Compound & Space group & System & Functional & Lattice thermal conductivity in its best direction at 500 K by the Boltzmann equation in r2SCAN [W/(m K)] & Mean lattice thermal conductivity with one isotope of each element at 500 K by the Boltzmann equation in r2SCAN [W/(m K)] & Share of the heat-carrying phonons' scattering that is by four-phonon collisions at 500 K by the Boltzmann equation in r2SCAN [%] & Free path beyond which half of the heat is carried at 500 K by the Boltzmann equation in r2SCAN [nm] & Lattice thermal conductivity along a at 500 K by the Boltzmann equation in r2SCAN [W/(m K)] & Lattice thermal conductivity along b at 500 K by the Boltzmann equation in r2SCAN [W/(m K)] \\
\hline
GeO$_2$ & Pbca, no. 61 & temperature: 500 & r²SCAN & 12.18 & 12.15 & 3.6 & 35.4 & 11.57 & 12.11 \\